[r2SCAN meta-GGA] Mg2O6SbY (R-3), lattice parameters set to Mg2BiSbO6 values: softest optical mode frequency at q = 0 (negative if unstable) = 146.8 cm⁻¹, average high-frequency dielectric constant = 3.350, polarization-averaged long-wavelength refractive index = 1.830, refractive index difference n_e − n_o = 0.016